DFT results

## Cu2ZnSnS4 in Pm
DFT-PBEsol results
energy relative to the Pmn21 order: 37.20 meV/atom